First-principles data

r2SCAN run on hexagonal Ca2Sn3O8 (P63mc, No. 186), T = 300 K finished: phonon thermal conductivity in the a direction inside one 100 nm grain = 4.8 W/m-K, b-axis κ_ph within one 100 nm crystallite = 4.8 W/m-K, phonon thermal conductivity in the c direction inside one 100 nm grain = 2.4 W/m-K
r²SCAN+D3(BJ) run on monoclinic W2ReS4Se2 (Cm, No. 8), two-dimensional crystal, layer number N = 1 finished: cleavage energy = 0.5 J/m2
r2SCAN run on tetragonal Sr2In7Ge (P-4m2, No. 115) finished: Sr 4d PDOS at E_F (states/eV/Sr atom) = 0.13, In 5s PDOS at E_F (states/eV/In atom) = 0.036, In 5p PDOS at E_F (states/eV/In atom) = 0.16, Ge 4s PDOS at E_F (states/eV/Ge atom) = 0.088, Ge 4p PDOS at E_F (states/eV/Ge atom) = 0.24
r2SCAN run on monoclinic K2CrTe3O12 (C2/m, No. 12) finished: antiferromagnetic transition temperature = 15 K, magnetic transition temperature from mean-field theory (MFT) = 21 K, Weiss temperature = 9.1 K, magnon bandwidth W = 9.9 meV, maximum magnon propagation speed = 2.7 km s⁻¹, magnon velocity (minimum) = 1.2 km s⁻¹
r²SCAN+rVV10 run on monoclinic La3NTeSe (P21/m, No. 11) finished: imaginary part of the interband dielectric function at 3 eV = 3.8, imaginary part of the interband dielectric function at 5 eV = 8.0
r2SCAN run on orthorhombic Cu2Ag2Au3 (Cmmm, No. 65) finished: absorption cross section per unit volume of a small sphere in water from 400 to 700 nm = 30 μm²/μm³, absorption cross section per unit volume of a small sphere in water from 700 to 1350 nm = 1.7 μm²/μm³
r²SCAN+U run on orthorhombic MgNi2O4 (Cmcm, No. 63) finished: K_0 = 191 GPa
r2SCAN run on tetragonal Ni5Ga2Al (I4/mmm, No. 139) finished: CIE L* = 80, a* (CIELAB colour) = -1, CIE b* = 14, chroma (C*_ab) = 14
r²SCAN with spin–orbit coupling run on NiCu (Pnma) finished: spin magnetization μ₀M = 0.24 T
r²SCAN with spin–orbit coupling run on monoclinic Zn2Ta2O7 (C2/m, No. 12), hole transport finished: thermopower at 600 K for a doping level of 1e+18 cm⁻³ = 782 μV K⁻¹, thermopower at 600 K for a doping level of 1e+19 cm⁻³ = 584 μV K⁻¹, thermopower at 600 K for a doping level of 1e+20 cm⁻³ = 386 μV K⁻¹, thermopower at 600 K for a doping level of 1e+21 cm⁻³ = 193 μV K⁻¹
r2SCAN run on MnIr5Al4 (P4/mmm) finished: largest magnetic moment from the spin density integrated over an atomic sphere = 3.92 Bohr magnetons
optB88-vdW run on monoclinic CuF2 finished: formation energy = -1.7 eV/atom [observed: formation enthalpy -545.5 kJ/mol (single crystal, 298.15 K)]